Calculated properties

Within r2SCAN+rVV10, Y<sub>3</sub>BiSe (Pnma) is found to have a cell volume (Z = 4) of 547.4 Å³. Ba4SbTe2I (I4/mmm) was studied in r2SCAN+D3(BJ), where its cell volume (Z = 2) equals 702.0 Å³. Within DFT (r2SCAN), Y2Sc3N5 (R3m) is found to have a cell volume (hexagonal axes, 30 atoms) of 478.2 Å³ and a volume per atom of 15.94 Å³. Hg(ClO3)(OH) (Pbcm) was studied in r2SCAN+rVV10, where its cell volume equals 375.5 Å³ and its number of atoms in the cell equals 28. Cs<sub>2</sub>MgPb (Cmcm) was studied in hybrid DFT (HSE06), where its cell volume (16 atoms) equals 793.0 Å³. TaMo (Cmmm) was studied in PBE+SOC, where its cell volume (Z = 2) equals 67.54 Å³ and its volume per atom equals 16.88 Å³. Ca2CdAs2 (Cmc21) was studied in rev-vdW-DF2, where its cell volume equals 506.1 Å³ and its number of atoms in the cell equals 20. Within HISS, Y<sub>6</sub>AsS<sub>5</sub> (C2/m) is found to have a cell volume of 514.1 Å³, a number of formula units Z of 2 and a volume per atom of 21.42 Å³. Within optB88-vdW, TiCuZnIn (Pmmm) is found to have a cell volume (Z = 1) of 65.28 Å³. Within DFT-PBEsol, CuHgO<sub>2</sub> (C2/m) is found to have a cell volume (Z = 2) of 109.6 Å³. Within hybrid DFT (HSE06), stannite-type Cu<sub>2</sub>MgSnS<sub>4</sub> is found to have a cell volume of 334.6 Å³, a number of atoms in the cell of 16 and a volume per atom of 20.91 Å³. Within DFT (r2SCAN), Fe<sub>2</sub>VAl (I4/mmm) is found to have a cell volume of 181.1 Å³, a number of formula units Z of 4 and a volume per atom of 11.32 Å³. Within DFT-PBEsol, In<sub>2</sub>Ga<sub>3</sub>As<sub>4</sub>Sb (Imm2) is found to have a cell volume of 519.8 Å³ and a number of formula units Z of 2. Within DFT (r2SCAN), NbGaGe (Cmcm) is found to have a cell volume (12 atoms) of 195.5 Å³. IrRuNi<sub>2</sub>Si<sub>4</sub> (Pm) was studied in DFT-PBE, where its cell volume equals 105.4 Å³, its number of formula units Z equals 1 and its volume per atom equals 13.17 Å³. ZrWRu2P2 (P21/m) was studied in DFT (r2SCAN), where its cell volume (Z = 2) equals 171.5 Å³. CsNaIn<sub>2</sub>Br<sub>4</sub> (P2/m) was studied in DFT (r2SCAN), where its cell volume equals 301.6 Å³ and its number of formula units Z equals 1. hexagonal K<sub>3</sub>Sb was studied in CHGNet 0.3.0+D3(BJ) (machine-learned potential), where its cell volume equals 328.5 Å³ and its number of formula units Z equals 2. Within DFT-PBEsol, Sc<sub>2</sub>N (R-3m) is found to have a cell volume (hexagonal axes) of 282.1 Å³ and a number of formula units Z of 6. SrPb2Cl6 (P-62m) was studied in r2SCAN+rVV10, where its cell volume (Z = 1) equals 224.9 Å³. Within DFT-PBEsol, ThSe2 (Pnma) is found to have a cell volume (Z = 4) of 296.2 Å³. Within DFT-PBEsol, TaRhRu2 (P4/mmm) is found to have a cell volume (Z = 1) of 57.13 Å³ and a volume per atom of 14.28 Å³. Within r2SCAN+U, Li<sub>2</sub>MnSn<sub>3</sub>O<sub>8</sub> (P2<sub>1</sub>/c) is found to have a cell volume (Z = 4) of 692.7 Å³. Hf<sub>6</sub>FeSe<sub>2</sub> (P-62m) was studied in r2SCAN+rVV10, where its cell volume (Z = 1) equals 165.7 Å³ and its volume per atom equals 18.41 Å³.